Simulation summary

Compound; Space group; Theory; Remark; Result
SmUO4; R-3m; r2SCAN+U; -; "U–O nearest-neighbor distance 2.13 Å; Sm–O nearest-neighbor distance 2.42 Å"
NbP; I4₁md, No. 109; r2SCAN meta-GGA; -; "interband part of Im ε(ω) at a photon energy of 3 eV 16; interband part of Im ε(ω) at a photon energy of 5 eV 16"
CaTi₂O₅; Cmcm, No. 63; r2SCAN meta-GGA; -; averaged LO-phonon energy ELO 81 meV
Ba₂CaPbTe₄; P2/m, No. 10; rSCAN; -; computed Eg^dir 2.173 eV
Bi₂Ge₂S₅; P3̄m1, No. 164; G₀W₀@HSE06 with spin-orbit coupling; -; "signed inversion gap at the G0W0 level (negative when bands are inverted) 0.89 eV; energy margin of the topological classification (G0W0) 0.89 eV"
Na₂CoTeO₆; Cc, No. 9; r2SCAN+U; -; "electron effective mass along [010] 7.2 m0; electron effective mass along [100] 17 m0"
ScPt₂Zn; Pmmn, No. 59; r2SCAN meta-GGA; -; "bare conduction-electron plasma energy Ep 5.79 eV; minimum unscreened plasma energy over polarizations 4.60 eV; position of the lowest plasmon resonance 12.32 eV; localised surface plasmon Q factor (−ε1/ε2) for 633 nm light 0.41; αs (opaque sample) 38 %; visible transmittance T_vis at a film thickness of 10 nm 29 %"
Ni₃AlGe; P1̄, No. 2; r2SCAN meta-GGA; -; "principal EFG component Vzz at the Al site 1.48 ×10²¹ V/m²; (Vxx − Vyy)/Vzz at the Al site 0.07; magnitude of CQ(Al) 5.26 MHz; max. NQR freq. (Al) 1.58 MHz; principal EFG component Vzz at the Ge site -4.23 ×10²¹ V/m²; (Vxx − Vyy)/Vzz at the Ge site 0.95"
ordered Ba₀.₅Ca₀.₅F; R3̄m, No. 166; r2SCAN meta-GGA; -; lowest Γ-point phonon frequency excluding acoustic modes (imaginary reported as negative) 109.1 1/cm
a-Si₀.₆₂Ca₀.₃₈O₁.₁₄N₀.₃₂; -; r2SCAN+rVV10; a learned potential made the glass; "harmonic cV at 500 K 0.910 J g⁻¹ K⁻¹; harmonic cV at 600 K 0.960 J g⁻¹ K⁻¹"
Cd₄HgS₃Te₂; R3m, No. 160; SevenNet-0+D3(BJ) (machine-learned potential); -; lowest Γ-point phonon frequency excluding acoustic modes (imaginary reported as negative) 17.94 1/cm
LaRhPdAl₂; P4/nmm, No. 129; r2SCAN meta-GGA; -; "mean Bader atomic volume of lanthanum 21.6 Å^3; mean Bader atomic volume of palladium 31.0 Å^3; mean Bader atomic volume of rhodium 24.9 Å^3; mean Bader atomic volume of aluminum 9.3 Å^3"
KHSeO₃; P1̄, No. 2; HSEsol; -; "computed widest band gap in the vicinity of the Fermi level 5.781 eV; computed HOMO-LUMO gap 5.781 eV"
a-Si₀.₆Ba₀.₂₉Zr₀.₁₁O₁.₂₆N₀.₃; -; r2SCAN meta-GGA; a learned potential made the glass; low-frequency dielectric constant 10.431
TeO₂/BiOBr bilayer; -; r2SCAN+rVV10; -; "interlayer binding energy 12.5 meV Å⁻²; van der Waals gap 3.11 Å; interface dipole 0.0233 eV"
BaIrCuAl₅; Imm2, No. 44; r2SCAN meta-GGA; -; "bare conduction-electron plasma energy Ep 4.36 eV; minimum unscreened plasma energy over polarizations 3.47 eV; position of the lowest plasmon resonance 12.90 eV; localised surface plasmon Q factor (−ε1/ε2) for 633 nm light 0.35; αs (opaque sample) 40 %; visible transmittance T_vis at a film thickness of 10 nm 28 %"